Q: What does r2SCAN meta-GGA give for Re2CuAl2 (I4/mmm)?
A: The unit-cell volume (10 atoms) is 137.6 Å³.

Q: What does DFT-LDA give for Al3Ag (No. 123)?
A: The unit-cell volume is 63.06 Å³ and the number of atoms in the cell is 4.

Task: estimate the DFT (PBEsol) result for Pt2In2Hf (No. 12).
Answer: volume of the unit cell 198.4 Å³ and number of formula units Z 2

Task: estimate the PET-OMat-S (machine-learned potential) result for Ir4FeRu4 (No. 139).
Answer: unit cell volume (18 atoms) 247.9 Å³

Task: estimate the r²SCAN+rVV10+SOC result for Ta3S2 (No. 139).
Answer: unit cell volume 173.6 Å³ and number of formula units Z 2

Q: What does DFT (PBEsol) give for ordered Hg0.6Zn0.4Se0.4Te0.6 (No. 160)?
A: The unit-cell volume (hexagonal axes, 30 atoms) is 885.9 Å³ and the volume per atom is 29.53 Å³.

Q: What does rev-vdW-DF2 give for Sn3Nb2Se10 (No. 12)?
A: The unit-cell volume is 762.8 Å³, the number of atoms in the cell is 30 and the volume per atom is 25.43 Å³.

Q: What does DFT (PBEsol) give for Ni9Fe2Si (No. 123)?
A: The unit cell volume is 126.3 Å³, the number of formula units Z is 1 and the volume per atom is 10.53 Å³.

Q: What does r2SCAN meta-GGA give for InGeTe (No. 166)?
A: The unit cell volume (hexagonal axes, 18 atoms) is 580.7 Å³.

Q: What does r2SCAN meta-GGA give for YScO3 (R32)?
A: The conventional cell volume (hexagonal axes) is 392.2 Å³ and the number of atoms in the cell is 30.

Task: estimate the HSE06 hybrid DFT result for InPdAgSc (No. 216).
Answer: conventional cell volume 294.1 Å³ and number of formula units Z 4

Task: estimate the r2SCAN meta-GGA result for FeLa2O4 (No. 139).
Answer: conventional cell volume (14 atoms) 190.9 Å³

Q: What does r²SCAN+rVV10 give for Pt5Mn (No. 65)?
A: The volume of the conventional unit cell (Z = 2) is 179.0 Å³.

Task: estimate the r2SCAN meta-GGA result for SnTaCa2O6 (No. 123).
Answer: cell volume 130.3 Å³ and number of formula units Z 1

Q: What does r²SCAN+rVV10 give for Cs2CdSnTe4 (Fddd)?
A: The cell volume V (Z = 8) is 2692 Å³.

Task: estimate the r²SCAN+D3(BJ) result for XeF3 (P21/c).
Answer: volume of the unit cell (Z = 4) 293.6 Å³